Calculated properties

formula, space group, system, theory, result
CuMg₂IrO₆, P1, -, r²SCAN shifted to the HSE06 gap, long-wavelength limit of the optical refractive index n_∞ 3.21; high-frequency dielectric constant ε_∞ 10.3; long-wavelength refractive-index anisotropy 0.657; birefringence Δn at 589 nm 1.170; direct absorption edge (α = 1 μm⁻¹) 1.69 eV
Zn3CoAl8O16, P-4m2, -, HSE06 hybrid DFT, computed band gap E_g 5.04 eV
Hf₃Ti₃GaSb₂, P6̄2m, -, r2SCAN meta-GGA, worst-axis resistivity scaling figure of merit ρ_0 × λ 88.8 ×10⁻¹⁶ Ω m²
Sc2TeSe3, P1, "-4.5% biaxial strain in the (010) plane, other dimensions held", HSE06 hybrid DFT, computed band gap E_g 0.65 eV
BaLa₃(BO₃)₄, R32, -, r2SCAN meta-GGA, electron occupation of the 2p subshell per boron atom 1.0; centre of gravity of the occupied B 2p states with respect to the Fermi energy -3.95 eV; electron occupation of the 2p subshell per oxygen atom 4.8; centre of gravity of the occupied O 2p states with respect to the Fermi energy -2.39 eV
CdRhF₆, R3̄, -, r2SCAN meta-GGA, E_hull 0.0 meV atom⁻¹; atomisation energy per atom 3.48 eV atom⁻¹; crystal density 4.99 g/cm3
WMo2Te2Se4, P3m1, -, r²SCAN+rVV10, pressure derivative of the band gap 19.2 meV/GPa; computed derivative of the band gap with respect to ln V -0.64 eV; computed volume deformation potential of the minimum direct band gap -1.89 eV; bulk modulus under hydrostatic loading 33.5 GPa
Ga(010) on NbSi2(11−21) (C40 structure), -, -, r²SCAN+rVV10, ideal work of separation (W_sep) 2.18 J m-2; adhesion energy W_ad (capped at twice the metal's surface energy) 2.18 J m-2; contact angle (CA) 49 deg; equilibrium interfacial distance d_0 1.85 Å